Calculated properties

Cu<sub>9</sub>SbAs<sub>2</sub>S<sub>12</sub> [No. 121] was studied in r²SCAN, where its (ρλ)_max (worst transport axis) equals 431 ×10⁻¹⁶ Ω m².
Within r²SCAN, MnNiRhGe [No. 119] is found to have a (ρλ)_max (worst transport axis) of 19.5 ×10⁻¹⁶ Ω m² and a degree of spin polarization of the current of 40 %.
Within r²SCAN, Ti<sub>6</sub>NiSb<sub>2</sub> [No. 189] is found to have a (ρλ)_max (worst transport axis) of 103 ×10⁻¹⁶ Ω m².
Within r²SCAN, Rh<sub>2</sub>MoO<sub>6</sub> [No. 136] is found to have a (ρλ)_max (worst transport axis) of 70.3 ×10⁻¹⁶ Ω m².
Co<sub>5</sub>Ga<sub>4</sub>Al [No. 123] was studied in r²SCAN, where its (ρλ)_max (worst transport axis) equals 31.0 ×10⁻¹⁶ Ω m².
Within r²SCAN, Sr<sub>2</sub>Pd<sub>3</sub>ZnSb<sub>4</sub> [No. 115] is found to have a (ρλ)_max (worst transport axis) of 47.8 ×10⁻¹⁶ Ω m².
Tl<sub>3</sub>AlCr<sub>2</sub>Se<sub>6</sub> [No. 12] was studied in r²SCAN, where its (ρλ)_max (worst transport axis) equals 877 ×10⁻¹⁶ Ω m² and its degree of spin polarization of the current equals 66 %.
Within r2SCAN+rVV10, ScTe2 [Immm] is found to have a (ρλ)_max (worst transport axis) of 221 ×10⁻¹⁶ Ω m².
Within r2SCAN+rVV10, Ba<sub>2</sub>MgRh [No. 160] is found to have a (ρλ)_max (worst transport axis) of 37.0 ×10⁻¹⁶ Ω m² and a degree of spin polarization of the current of -5 %.
Within r²SCAN, Sc4PtCu2Zn [R-3m] is found to have a (ρλ)_max (worst transport axis) of 14.4 ×10⁻¹⁶ Ω m².
Gd<sub>3</sub>Ni<sub>8</sub>Al [No. 194] was studied in r²SCAN, where its (ρλ)_max (worst transport axis) equals 26.9 ×10⁻¹⁶ Ω m² and its degree of spin polarization of the current equals -28 %.
Within r2SCAN+U, NiPtO<sub>2</sub> [No. 166] is found to have a (ρλ)_max (worst transport axis) of 12.0 ×10⁻¹⁶ Ω m² and a degree of spin polarization of the current of 31 %.
Ti<sub>5</sub>Ru<sub>6</sub>Ga [No. 71] was studied in r²SCAN, where its (ρλ)_max (worst transport axis) equals 26.2 ×10⁻¹⁶ Ω m².
Hf2CoGa [P21/m] was studied in r²SCAN, where its (ρλ)_max (worst transport axis) equals 29.1 ×10⁻¹⁶ Ω m².
Within r²SCAN, ScRh<sub>3</sub>Sn<sub>2</sub> [No. 164] is found to have a (ρλ)_max (worst transport axis) of 16.7 ×10⁻¹⁶ Ω m².
Pd<sub>5</sub>Zn<sub>3</sub> [No. 55] was studied in r²SCAN, where its (ρλ)_max (worst transport axis) equals 29.6 ×10⁻¹⁶ Ω m².